Simulation summary

crystal, space group, method, remark, magnetic moment [μB per formula unit]
rhombohedral Co₂Nb₂GeSi, No. 160, DFT (r2SCAN), -, 0.00
cubic HgCu₄Tb, No. 216, DFT (r2SCAN), 4f moments left out, 0.00
monoclinic Al₉Fe₂₁O₄₀, No. 5, r2SCAN+U, -, 5.00
hexagonal VReS₂Se₂, No. 187, hybrid DFT (HSE06), another spin order may be lower, 2.00
Cd4Te3Se, P63mc, DFT (r2SCAN), -, 0.00
monoclinic Mo₂SnBa₂N₄, No. 4, DFT (r2SCAN), -, 0.00
tetragonal PtU₂C₂, No. 139, DFT (r2SCAN), -, 3.24
tetragonal Al₂Co₂Ti, No. 139, PBEsol+SOC, another spin order may be lower, 2.55
rhombohedral Al₂AgYb, No. 166, DFT (r2SCAN), -, 0.00
Na2MnSnSe4, I-4, HSE12, -, 0.00
orthorhombic dipotassium selenide, No. 62, hybrid DFT (HSE06), -, 0.00
BaSrCo4O6, C2/m, DFT (LDA), another spin order may be lower, 6.60
cubic Mo₄AlLiO₈, No. 216, hybrid DFT (HSE06), -, 0.00
BaCaSi, Pnma, DFT (r2SCAN), -, 0.00
orthorhombic Ga₃Ni₅, No. 65, DFT (r2SCAN), -, 0.00
ErNbO4, Cmmm, DFT-PBEsol, another spin order may be lower, 3.0
Cr4AgZnO8, F-43m, r2SCAN+rVV10, another spin order may be lower, 11.00
triclinic SnEu₃I₈, No. 1, r2SCAN+rVV10, the magnetic order is undecided, 21.0
PbZr₂C MAX phase, -, DFT (r2SCAN), -, 0.00
orthorhombic NbVO₄, No. 51, DFT-PBEsol, another spin order may be lower, 1.96
tetragonal Pt₆CrZr, No. 123, DFT (r2SCAN), -, 0.00
tetragonal Al₂OsTc, No. 123, DFT-PBEsol, -, 0.00
orthorhombic IrOs₂FeMn₂, No. 51, DFT (r2SCAN), -, 0.00
cubic Al₂Co₃Si₃O₁₂, No. 230, optB86b-vdW, in its own antiferromagnetic order, 0.00